1. KAu3TiSe4 (P-43m): r2SCAN+rVV10 distance to the convex hull 150 meV atom⁻¹, cohesive energy of the solid 3.71 eV per atom, density 6.73 g/cc, spin-orbit-corrected formation energy per atom -0.579 eV per atom
2. Na2NpPuN4 (P2/m): r2SCAN meta-GGA distance to the convex hull 0.0 meV atom⁻¹, cohesive energy of the solid 4.69 eV per atom, density 8.21 g/cc, spin-orbit-corrected formation energy per atom -1.134 eV per atom